DFT results

Formula & Space group & Functional & Result \\
\hline
tetragonal Sr₂CaRuSe₆ & I4/m & rev-vdW-DF2 & conventional cell volume (20 atoms) 516.5 Å³; volume per atom 25.83 Å³ \\
L12 Pt3Y & Pm-3m & PET-OMat-S (machine-learned potential) & conventional cell volume (4 atoms) 69.95 Å³; volume per atom 17.49 Å³ \\